First-principles data

BaCu4Ga6 (space group P-6m2)
functional: DFT (r2SCAN)
energy above the convex hull: 83 meV atom⁻¹
E_coh: 3.36 eV/atom
density of states at the Fermi energy: 0.28 per eV per atom
bare Sommerfeld coefficient: 7.2 mJ/(mol K²)
calculated density: 7.29 g cm⁻³

Hf₄In₅Al₂ (space group P2/m)
functional: DFT (r2SCAN)
energy above the convex hull: 45 meV atom⁻¹
E_coh: 4.34 eV/atom
density of states at the Fermi energy: 0.47 per eV per atom
bare Sommerfeld coefficient: 12.3 mJ/(mol K²)
calculated density: 9.78 g cm⁻³
formation enthalpy with spin-orbit coupling: -0.291 eV/atom

Ag₃Zn₇Ga (space group P3m1)
functional: DFT (r2SCAN)
energy above the convex hull: 99 meV atom⁻¹
E_coh: 1.92 eV/atom
density of states at the Fermi energy: 0.26 per eV per atom
bare Sommerfeld coefficient: 6.8 mJ/(mol K²)
calculated density: 7.99 g cm⁻³

CaLaNi₄Si₂ (space group P6̄m2)
functional: DFT (r2SCAN)
energy above the convex hull: 10 meV atom⁻¹
E_coh: 4.84 eV/atom
density of states at the Fermi energy: 0.54 per eV per atom
bare Sommerfeld coefficient: 10.24 mJ/(mol K²)
calculated density: 5.71 g cm⁻³